{"compound": "GeK2OS2", "space_group": "P21/c, monoclinic", "system": "(110) surface plane", "method": "r²SCAN", "E_surf [J m⁻²]": 0.20}
{"compound": "Sc2Os3Al", "space_group": "P63/mmc", "system": "(10-11) surface", "method": "r²SCAN", "E_surf [J m⁻²]": 2.23}
{"compound": "hafnium selenide (Hf2Se3)", "space_group": "P21/m, monoclinic", "system": "(010) surface plane, d_slab = 3.7 Å", "method": "GGA-PBEsol", "E_surf [J m⁻²]": 0.71}
{"compound": "InGaSe3", "space_group": "Cm", "system": "(20-1) surface", "method": "r2SCAN+rVV10", "E_surf [J m⁻²]": 0.52}